compound; space group; method; result
BeAl2SiN4; No. 82; DFT (r2SCAN); "conventional cell volume 149.8 Å³; number of atoms in the cell 16"
Sr2Ni2Pd4Sn; C2; hybrid DFT (HSE06); conventional cell volume (Z = 2) 345.3 Å³